crystal	space group	method	result
Hg₆SeTe₅	Cmmm	DFT-PBEsol	unit cell volume (Z = 2) 635.1 Å³
alpha-ThSi2-type lanthanum disilicide	-	revTPSS	unit cell volume 254.2 Å³; number of atoms in the cell 12; volume per atom 21.18 Å³
InBN₂	P6̄m2	DFT (LDA)	unit cell volume (Z = 1) 44.28 Å³
TbPdCuP₂	I4̄m2	DFT-r2SCAN	unit cell volume (Z = 2) 158.5 Å³
elemental silicon-III	-	r2SCANh	unit cell volume (16 atoms) 291.3 Å³
AuCu₂	Immm	DFT-PBEsol	unit cell volume 79.90 Å³; number of atoms in the cell 6
ScCdAu4	F-43m	DFT-PBEsol	unit cell volume 450.8 Å³; number of atoms in the cell 24
Zr2ZnAl	P4/mmm	optPBE-vdW	unit cell volume 76.29 Å³; number of formula units Z 1; volume per atom 19.07 Å³
ScTaS₄	P2/m	r2SCAN+rVV10	unit cell volume 127.1 Å³; number of formula units Z 1
B3 aluminum monophosphide	-	DFT-r2SCAN	unit cell volume 164.6 Å³; number of atoms in the cell 8
NbS₂ (niobium(IV) sulfide)	Cm	r2SCAN+D3(BJ)	unit cell volume (Z = 2) 116.7 Å³
SnZn6S7	R3m	PET-OMat-S (machine-learned potential)	unit cell volume (hexagonal axes) 911.2 Å³; number of formula units Z 3